DFT results

r2SCAN+rVV10 run on Ga2 Ge1 Te1 (P4̄m2, No. 115) finished: volume of the unit cell (Z = 1) = 104.5 Å³, volume per atom = 26.13 Å³
PET-OMat-S (machine-learned potential) run on CoIrAl2 (Fm-3m) finished: unit cell volume (Z = 4) = 204.3 Å³
PBEsol run on Al4 Sb4 Te1 Zn1 (R3m, No. 160) finished: conventional cell volume (hexagonal axes) = 873.2 Å³, number of formula units Z = 3
PBE+U run on Cr1 F6 K2 Rb1 (Fm3̄m, No. 225) finished: unit cell volume (40 atoms) = 762.0 Å³
vdW-DF-cx run on In1 Mg1 (C2/m, No. 12) finished: conventional cell volume = 188.8 Å³, number of formula units Z = 4, volume per atom = 23.61 Å³
r²SCAN run on Cr2 Ni3 Pt4 (C2/m, No. 12) finished: unit cell volume (18 atoms) = 239.6 Å³, volume per atom = 13.31 Å³
r²SCAN run on HfZr5Al2N2 (Amm2) finished: cell volume V = 347.1 Å³, number of formula units Z = 2
r2SCAN+SOC run on Be1 Ca1 H1 P1 (P3m1, No. 156) finished: unit cell volume = 54.39 Å³, number of formula units Z = 1, volume per atom = 13.60 Å³
PET-MAD-S 1.6 (machine-learned potential) run on WVC2 (Pmm2) finished: cell volume = 39.44 Å³, number of atoms in the cell = 4
PBEsol run on CdO (cadmium(II) oxide) (P6₃/mmc, No. 194) finished: cell volume = 60.64 Å³, number of formula units Z = 2
r2SCAN+rVV10 run on Be2 Hg1 Se3 (Fdd2, No. 43) finished: unit cell volume (96 atoms) = 1957 Å³
SevenNet-l3i5+D3(BJ) (machine-learned potential) run on H2 O4 Se1 (P2₁2₁2₁, No. 19) finished: unit cell volume (28 atoms) = 319.6 Å³, volume per atom = 11.41 Å³
MACE-MPA-0 (machine-learned potential) run on In5GaN6 (Cm) finished: volume of the conventional unit cell (24 atoms) = 367.7 Å³
r²SCAN run on Hf1 O35 Ta15 (Amm2, No. 38) finished: unit cell volume = 1308 Å³, number of atoms in the cell = 102
r²SCAN run on Al3 H1 O5 (C2, No. 5) finished: unit cell volume = 282.2 Å³, number of atoms in the cell = 36
PBEsol run on Cd1 K1 P2 Rb3 (R3m, No. 160) finished: cell volume V (hexagonal axes) = 802.0 Å³, number of atoms in the cell = 21